{"compound": "MoO₆Rb₂Se", "space_group": "Pnma", "method": "r²SCAN+U", "magnetic moment [μB/formula unit]": 0.00}
{"compound": "O₉Sc₄Sr₃", "space_group": "R3", "method": "HSE06", "magnetic moment [μB/formula unit]": 0.00}
{"compound": "CuO₂Pd", "space_group": "Fmmm", "method": "r²SCAN+U", "magnetic moment [μB/formula unit]": 0.00}
{"compound": "ZnIn2Te2O10", "space_group": "P42/mnm", "method": "HSE06+D3", "magnetic moment [μB/formula unit]": 0.00}